Computed values

Ba6 Ni2 O18 Sr1 W3 (space group P-3m1) by r2SCAN → volume of the conventional unit cell (Z = 1) 424.2 Å³